Simulation summary

| crystal | symmetry | system | functional | ZPL (e⁻ capture at q = +1) [eV] | Franck–Condon relaxation energy on electron trapping by the +1 charge state [eV] | mean phonon energy E_ph for capture of an electron by the +1 charge state [meV] | lower bound on the HR factor for electron capture at charge +1 | classical nonradiative multiphonon (NMP) barrier for electron capture in charge state +1 [eV] | luminescence peak if a centre of charge +1 captures an electron radiatively [eV] |
|---|---|---|---|---|---|---|---|---|---|
| Au2(Se2O5)(SeO3)2 | C2/c | Sm on Au's site, site 4c at 0.25 0.25 0 | r2SCAN with HSE06 band edges | 2.36 | 0.72 | 57 | 12.7 | 0.93 | 1.64 |